- SnSe2 (#166), electron carriers: HSE06+SOC S (300 K, doping 1e+18 cm⁻³) -458 μV/K, S (300 K, doping 1e+19 cm⁻³) -264 μV/K, S (300 K, doping 1e+20 cm⁻³) -99 μV/K, S (300 K, doping 1e+21 cm⁻³) -24 μV/K